Computed values

GGA-PBEsol gives IrFe2Ni (P4/mmm) a net moment per formula unit of 6.68 μB.
r²SCAN gives cubic perovskite TlMnCl3 a net moment per formula unit of 0.00 μB.
r2SCAN+rVV10 gives AgHgAsF6 (P312) a net moment per formula unit of 0.00 μB.
r²SCAN predicts that NaLiRuF6 (C2/c) has a net moment per formula unit of 2.00 μB.
PBE+U predicts that the lithium chromium fluoride Li2CrF6 (P42/mnm) has a net moment per formula unit of 2.00 μB.
RPBE predicts that Ta5CrC6 (Cmmm) (remark: another spin order may be lower) has a net moment per formula unit of 1.91 μB.
r2SCAN+rVV10 predicts that the lithium rhodium antimonide LiRhSb (P4/nmm) has a net moment per formula unit of 0.00 μB.
r2SCAN+rVV10 predicts that Ti(SeO3)2 (P3) has a net moment per formula unit of 0.00 μB.
r²SCAN gives CdIn2GeN4 (Pnma) a net moment per formula unit of 0.00 μB.
r²SCAN gives Cu3InTe4 (P-4m2) a net moment per formula unit of 0.00 μB.
r²SCAN gives the uranium zirconium carbide UZrC2 (R-3m) a net moment per formula unit of 0.00 μB.
r²SCAN predicts that the lithium aluminum sulfide LiAl5S8 (P-4) has a net moment per formula unit of 0.00 μB.